| Formula | Space group | Functional | Result |
|---|---|---|---|
| antiperovskite Sr3SnO | Pm-3m | MACE-MPA-0 (machine-learned potential) | unit cell volume (5 atoms) 137.4 Å³ |
| Se | No. 152 | PBE+D3 | unit cell volume (3 atoms) 77.61 Å³ |
| YScB4C2 | Immm | r²SCAN | unit cell volume 172.5 Å³; number of formula units Z 2; volume per atom 10.78 Å³ |
| Hf4SiN3 | No. 194 | PET-OMat-S (machine-learned potential) | unit cell volume (Z = 2) 212.7 Å³ |
| ZnPbSn2S2Se2 | No. 10 | r2SCAN-L | unit cell volume (Z = 1) 200.8 Å³; volume per atom 25.10 Å³ |
| InTe | No. 160 | rev-vdW-DF2 | unit cell volume (hexagonal axes) 432.8 Å³; number of formula units Z 6; volume per atom 36.07 Å³ |
| L12 Fe3Ga | Pm-3m | GGA-PBEsol | unit cell volume 46.59 Å³; number of formula units Z 1; volume per atom 11.65 Å³ |
| CuSi2P3 | No. 44 | GGA-PBEsol | unit cell volume 212.4 Å³; number of formula units Z 2 |